First-principles data

When P-4m2 Si3Ge(110) [diamond structure (100)] on C2221 Y3TaO7(010) is calculated with r2SCAN+rVV10, the interfacial work of separation is 0.94 J/m², the shortest interfacial contact distance is 1.65 Å and the interface dipole Δ is 0.81 eV.